Calculated properties

We ran GGA-PBEsol on Nb₃Ta₄ in I4/mmm, no. 139 and found that its cell volume is 246.6 Å³ and its number of formula units Z is 2.

When AgNaB₂H₈ in P3m1, no. 156 is calculated with GGA-PBEsol, the cell volume is 133.6 Å³, the number of formula units Z is 1 and the volume per atom is 11.14 Å³.

We ran r²SCAN on Sc₂Pd₂PBiO₂ in P4mm, no. 99 and found that its cell volume is 135.9 Å³ and its number of atoms in the cell is 8.

When LaBiGeO6 in P312 is calculated with r2SCAN+rVV10, the cell volume (9 atoms) is 124.3 Å³.

We ran GGA-PBEsol on AgAu3Bi4O8 in Imm2 and found that its cell volume (Z = 2) is 563.6 Å³.

When LiKSe in P4/nmm, no. 129 is calculated with DFT-LDA, the cell volume is 135.3 Å³, the number of atoms in the cell is 6 and the volume per atom is 22.54 Å³.

We ran optB88-vdW on SrGe in P2₁/m, no. 11 and found that its cell volume is 119.4 Å³ and its number of formula units Z is 2.

We ran PET-OMat-S (machine-learned potential) on Ti₃Ge in I4/mmm, no. 139 and found that its cell volume is 129.7 Å³ and its number of atoms in the cell is 8.

We ran GGA-PBEsol on NbSiC₂ in P3m1, no. 156 and found that its cell volume (12 atoms) is 144.8 Å³.

We ran r2SCAN+U on TiGaBiSrO₆ in R3, no. 146 and found that its cell volume (hexagonal axes) is 365.1 Å³ and its number of formula units Z is 3.

We ran GGA-PBEsol on Mg2CdHgS3Se in Pm and found that its cell volume is 196.5 Å³ and its number of atoms in the cell is 8.

We ran GGA-PBEsol on Li₂TeS₃ in P2₁/c, no. 14 and found that its cell volume is 464.9 Å³ and its number of formula units Z is 4.

When ZnCdO₂ in P3m1, no. 156 is calculated with DFT-LDA, the cell volume is 54.04 Å³ and the number of atoms in the cell is 4.

When In₉Pd₂Cs in P6/mmm, no. 191 is calculated with r2SCAN+rVV10, the cell volume (Z = 1) is 309.1 Å³.

When Ti3SnO8 in P3m1 is calculated with MACE-MPA-0 (machine-learned potential), the cell volume is 313.2 Å³ and the number of formula units Z is 1.

We ran r²SCAN on Tm₂O₄ in C2/m, no. 12 and found that its cell volume (Z = 2) is 145.7 Å³ and its volume per atom is 12.14 Å³.

When CrO(SO4) in C2/c is calculated with r2SCAN+U, the cell volume is 311.6 Å³, the number of atoms in the cell is 28 and the volume per atom is 11.13 Å³.

When scheelite-type LuAsO₄ is calculated with r²SCAN, the cell volume is 270.5 Å³, the number of formula units Z is 4 and the volume per atom is 11.27 Å³.

We ran r²SCAN on Cu₅Pd₆Ni in Cmmm, no. 65 and found that its cell volume is 317.5 Å³, its number of formula units Z is 2 and its volume per atom is 13.23 Å³.

When Pb₂U in Cmmm, no. 65 is calculated with PET-OMat-S (machine-learned potential), the cell volume is 338.8 Å³, the number of formula units Z is 4 and the volume per atom is 28.23 Å³.

We ran r²SCAN on NiBa₂F₆ in I4/mmm, no. 139 and found that its cell volume is 266.5 Å³ and its number of atoms in the cell is 18.

We ran DFT-LDA on Pd in Fm-3m and found that its cell volume is 56.64 Å³ and its number of atoms in the cell is 4.

We ran PET-OMAD-S (machine-learned potential) on SnS₂ in Fd3̄m, no. 227 and found that its cell volume is 1100 Å³, its number of atoms in the cell is 48 and its volume per atom is 22.91 Å³.

We ran r²SCAN on TmCsO₂ in R3̄m, no. 166 and found that its cell volume (hexagonal axes) is 216.1 Å³ and its number of atoms in the cell is 12.

We ran r2SCAN+D3(BJ) on ScCuTe₂ in P4̄m2, no. 115 and found that its cell volume is 116.5 Å³, its number of formula units Z is 1 and its volume per atom is 29.13 Å³.

When NaVSi2O6 in C2/c is calculated with RPBE, the cell volume is 455.2 Å³ and the number of formula units Z is 4.

We ran HSE on MoVP₂ in P3̄m1, no. 164 and found that its cell volume is 53.71 Å³ and its number of atoms in the cell is 4.

We ran PBE+D3 on BiTl₂P₂S₇ in C2/c, no. 15 (remark: D3 may have made this false) and found that its cell volume (96 atoms) is 2442 Å³.

When WHfO₄ in P4/mmm, no. 123 is calculated with MACE-MPA-0 (machine-learned potential), the cell volume is 64.87 Å³ and the number of formula units Z is 1.

When V5Si in Cmmm is calculated with GGA-PBEsol, the cell volume (Z = 2) is 153.1 Å³.

We ran r2SCAN+rVV10 on Zr₂BiSe₆ in C2/m, no. 12 and found that its cell volume is 483.8 Å³ and its number of formula units Z is 2.

We ran MEAM (force field) on B2 ZrCu and found that its cell volume (2 atoms) is 34.60 Å³ and its volume per atom is 17.30 Å³.